Simulation summary

Within r2SCAN+rVV10, Na3SbSeS3 (R3c) is found to have a mean atomic volume of 23.6 Å³/atom.